Calculated properties

With BEEF-vdW, we obtain for rock salt UO a spin moment at the U site of 1.80 Bohr magnetons.